Calculated properties

At the r2SCAN level, AlGa2Ni4Sc in R-3m, No. 166 shows a plasma frequency of 5.53 eV, a rms Fermi velocity of 5.65 ×10⁵ m/s, a resistivity times mean free path of 9.33 ×10⁻¹⁶ Ω m², a lowest plasma frequency of 5.16 eV, a highest plasma frequency of 5.70 eV and a resistivity times mean free path along best axis of 8.74 ×10⁻¹⁶ Ω m².

At the r²SCAN+rVV10 level, Ba2InBi4 in I4/mmm shows a plasma frequency of 5.37 eV, a rms Fermi velocity of 10.5 ×10⁵ m/s, a resistivity times mean free path of 19.0 ×10⁻¹⁶ Ω m², a lowest plasma frequency of 1.92 eV, a highest plasma frequency of 6.43 eV and a resistivity times mean free path along best axis of 13.6 ×10⁻¹⁶ Ω m².

At the r2SCAN level, PtPdLa in Imma, No. 74 shows a plasma frequency of 3.32 eV, a rms Fermi velocity of 4.62 ×10⁵ m/s, a resistivity times mean free path of 21.6 ×10⁻¹⁶ Ω m², a lowest plasma frequency of 3.25 eV, a highest plasma frequency of 3.35 eV and a resistivity times mean free path along best axis of 21.4 ×10⁻¹⁶ Ω m².

According to r2SCAN, YPt4In4 in P63/mmc has a plasma frequency of 5.01 eV, a rms Fermi velocity of 7.22 ×10⁵ m/s, a resistivity times mean free path of 15.2 ×10⁻¹⁶ Ω m², a lowest plasma frequency of 2.40 eV, a highest plasma frequency of 5.89 eV and a resistivity times mean free path along best axis of 11.2 ×10⁻¹⁶ Ω m².

According to r2SCAN, Ti3Ru4Zn in R-3m has a plasma frequency of 4.30 eV, a rms Fermi velocity of 4.15 ×10⁵ m/s, a resistivity times mean free path of 12.7 ×10⁻¹⁶ Ω m², a lowest plasma frequency of 4.16 eV, a highest plasma frequency of 4.37 eV and a resistivity times mean free path along best axis of 12.6 ×10⁻¹⁶ Ω m².

At the r2SCAN level, Zn3Pd2Ca4 in C2/m, No. 12 shows a plasma frequency of 3.62 eV, a rms Fermi velocity of 4.84 ×10⁵ m/s, a resistivity times mean free path of 19.7 ×10⁻¹⁶ Ω m², a lowest plasma frequency of 3.08 eV, a highest plasma frequency of 4.02 eV and a resistivity times mean free path along best axis of 16.7 ×10⁻¹⁶ Ω m².

According to r²SCAN+U, Sr6Mn3FeO14 in Amm2 has a plasma frequency of 1.68 eV, a rms Fermi velocity of 5.05 ×10⁵ m/s, a resistivity times mean free path of 91.0 ×10⁻¹⁶ Ω m², a lowest plasma frequency of 0.38 eV, a highest plasma frequency of 2.04 eV and a resistivity times mean free path along best axis of 62.3 ×10⁻¹⁶ Ω m².

According to r2SCAN, ScPd6In8 in R-3 has a plasma frequency of 4.04 eV, a rms Fermi velocity of 6.77 ×10⁵ m/s, a resistivity times mean free path of 21.7 ×10⁻¹⁶ Ω m², a lowest plasma frequency of 3.99 eV, a highest plasma frequency of 4.07 eV and a resistivity times mean free path along best axis of 20.9 ×10⁻¹⁶ Ω m².

According to r2SCAN, Ag6GaSn in P4/mmm has a plasma frequency of 7.74 eV, a rms Fermi velocity of 11.4 ×10⁵ m/s, a resistivity times mean free path of 9.67 ×10⁻¹⁶ Ω m², a lowest plasma frequency of 7.68 eV, a highest plasma frequency of 7.77 eV and a resistivity times mean free path along best axis of 9.60 ×10⁻¹⁶ Ω m².

According to r2SCAN, Sc5P3 in P6_3/mcm, No. 193 has a plasma frequency of 2.41 eV, a rms Fermi velocity of 2.44 ×10⁵ m/s, a resistivity times mean free path of 22.8 ×10⁻¹⁶ Ω m², a lowest plasma frequency of 2.09 eV, a highest plasma frequency of 2.94 eV and a resistivity times mean free path along best axis of 16.6 ×10⁻¹⁶ Ω m².

At the r2SCAN level, In2Pd5Rh in Pbam, No. 55 shows a plasma frequency of 3.78 eV, a rms Fermi velocity of 3.12 ×10⁵ m/s, a resistivity times mean free path of 12.2 ×10⁻¹⁶ Ω m², a lowest plasma frequency of 3.45 eV, a highest plasma frequency of 4.04 eV and a resistivity times mean free path along best axis of 10.2 ×10⁻¹⁶ Ω m².

At the r2SCAN level, Mg2Pd2In in Immm shows a plasma frequency of 6.38 eV, a rms Fermi velocity of 9.30 ×10⁵ m/s, a resistivity times mean free path of 12.1 ×10⁻¹⁶ Ω m², a lowest plasma frequency of 4.87 eV, a highest plasma frequency of 7.84 eV and a resistivity times mean free path along best axis of 8.46 ×10⁻¹⁶ Ω m².

According to r2SCAN, PtPd8Sb2 in C2/m, No. 12 has a plasma frequency of 3.80 eV, a rms Fermi velocity of 3.84 ×10⁵ m/s, a resistivity times mean free path of 14.4 ×10⁻¹⁶ Ω m², a lowest plasma frequency of 3.33 eV, a highest plasma frequency of 4.07 eV and a resistivity times mean free path along best axis of 13.3 ×10⁻¹⁶ Ω m².

At the r2SCAN level, InZn2Au4Mg in R-3m, No. 166 shows a plasma frequency of 8.20 eV, a rms Fermi velocity of 13.3 ×10⁵ m/s, a resistivity times mean free path of 10.0 ×10⁻¹⁶ Ω m², a lowest plasma frequency of 7.90 eV, a highest plasma frequency of 8.34 eV and a resistivity times mean free path along best axis of 9.70 ×10⁻¹⁶ Ω m².

According to r2SCAN, Al23Ni6Yb4 in C2/m, No. 12 has a plasma frequency of 3.02 eV, a rms Fermi velocity of 4.40 ×10⁵ m/s, a resistivity times mean free path of 25.3 ×10⁻¹⁶ Ω m², a lowest plasma frequency of 1.75 eV, a highest plasma frequency of 4.27 eV and a resistivity times mean free path along best axis of 13.5 ×10⁻¹⁶ Ω m².

At the r2SCAN level, Ga6Pt3Ca in P2_1/m, No. 11 shows a plasma frequency of 4.24 eV, a rms Fermi velocity of 5.59 ×10⁵ m/s, a resistivity times mean free path of 17.0 ×10⁻¹⁶ Ω m², a lowest plasma frequency of 2.48 eV, a highest plasma frequency of 5.95 eV and a resistivity times mean free path along best axis of 8.96 ×10⁻¹⁶ Ω m².

At the r2SCAN level, RhFeYbGe2 in I-4m2, No. 119 shows a plasma frequency of 2.01 eV, a rms Fermi velocity of 2.23 ×10⁵ m/s, a resistivity times mean free path of 29.0 ×10⁻¹⁶ Ω m², a lowest plasma frequency of 1.91 eV, a highest plasma frequency of 2.06 eV and a resistivity times mean free path along best axis of 26.7 ×10⁻¹⁶ Ω m².

According to r2SCAN, Y4C2BiSb in P-6m2, No. 187 has a plasma frequency of 4.20 eV, a rms Fermi velocity of 7.04 ×10⁵ m/s, a resistivity times mean free path of 23.5 ×10⁻¹⁶ Ω m², a lowest plasma frequency of 0.69 eV, a highest plasma frequency of 5.12 eV and a resistivity times mean free path along best axis of 16.1 ×10⁻¹⁶ Ω m².

According to r2SCAN, SrAg2ZnIn in Imm2 has a plasma frequency of 5.61 eV, a rms Fermi velocity of 8.34 ×10⁵ m/s, a resistivity times mean free path of 13.7 ×10⁻¹⁶ Ω m², a lowest plasma frequency of 4.65 eV, a highest plasma frequency of 6.26 eV and a resistivity times mean free path along best axis of 11.0 ×10⁻¹⁶ Ω m².

At the r2SCAN level, MgCa8Sr2 in P4/mmm, No. 123 shows a plasma frequency of 2.99 eV, a rms Fermi velocity of 3.57 ×10⁵ m/s, a resistivity times mean free path of 21.5 ×10⁻¹⁶ Ω m², a lowest plasma frequency of 2.76 eV, a highest plasma frequency of 3.10 eV and a resistivity times mean free path along best axis of 20.2 ×10⁻¹⁶ Ω m².

At the r2SCAN level, Ba3Sn2Ge2 in Immm shows a plasma frequency of 2.82 eV, a rms Fermi velocity of 4.14 ×10⁵ m/s, a resistivity times mean free path of 29.9 ×10⁻¹⁶ Ω m², a lowest plasma frequency of 1.46 eV, a highest plasma frequency of 4.20 eV and a resistivity times mean free path along best axis of 15.3 ×10⁻¹⁶ Ω m².

According to r2SCAN, PtMgGe in F-43m, No. 216 has a plasma frequency of 7.34 eV, a rms Fermi velocity of 9.40 ×10⁵ m/s and a resistivity times mean free path of 8.78 ×10⁻¹⁶ Ω m².

At the r2SCAN level, AuAgCs2 in Amm2, No. 38 shows a plasma frequency of 0.60 eV, a rms Fermi velocity of 3.72 ×10⁵ m/s, a resistivity times mean free path of 537 ×10⁻¹⁶ Ω m², a lowest plasma frequency of 0.46 eV, a highest plasma frequency of 0.70 eV and a resistivity times mean free path along best axis of 449 ×10⁻¹⁶ Ω m².

At the r2SCAN level, ordered Ni3Ga0.2Al0.8 in P4/mmm, No. 123 shows a plasma frequency of 3.99 eV, a rms Fermi velocity of 3.69 ×10⁵ m/s, a resistivity times mean free path of 12.8 ×10⁻¹⁶ Ω m², a lowest plasma frequency of 3.71 eV, a highest plasma frequency of 4.12 eV and a resistivity times mean free path along best axis of 12.1 ×10⁻¹⁶ Ω m².